Simulation summary

hybrid DFT (HSE06) predicts that C15H7F3N2OS in P-1 has a theoretical minimum direct energy gap of 3.72 eV and a theoretical band gap including spin-orbit coupling of 3.70 eV.
DFT (r2SCAN) gives Ta2Pd3Pt2 in C2/m, no. 12 an average Bader volume per Ta atom of 12.6 Å^3, an average Bader volume per Pd atom of 15.6 Å^3 and an average Bader volume per Pt atom of 18.3 Å^3.
r2SCAN+rVV10 gives C2/m BiSe2(100) on Pnnm FeSe2(101) an interfacial work of separation of 0.670 J m⁻², a minimum interfacial distance of 2.41 Å and an interface dipole potential of 0.667 eV.
DFT (LDA) predicts that monoclinic wolframite-type copper(II) tungstate in P2/c, no. 13 (remark: not the ground state; doubtful: it includes the strain energy of another functional's geometry) has a formation energy of -1.88 eV atom⁻¹. As measured, CuWO4 (P-1) has a formation enthalpy of -1105 kJ/mol (298 K).
HSE12s gives Cu2SnTe3 in Imm2, no. 44 ((010) in-plane biaxial strain of +1%) (remark: doubtful) a theoretical band gap of 0.32 eV.
DFT (r2SCAN) predicts that perovskite NaOsO3 has a Na phonon band center of 204 cm^-1, an Os phonon band center of 194 cm^-1 and an O phonon band center of 439 cm^-1.
revPBE+D3 gives B1 lithium hydride a low-frequency dielectric constant of 11.7. Experimentally, it has a static permittivity of 12.9 (table mostly at 300 K).
MACE-MPA-0 (machine-learned potential) predicts that Zn4NiAu in P4/mmm, no. 123 (lattice fixed to that of Pt4NiAu) has a min. optical phonon freq. at Γ (imag. as negative) of 15.88 cm^-1.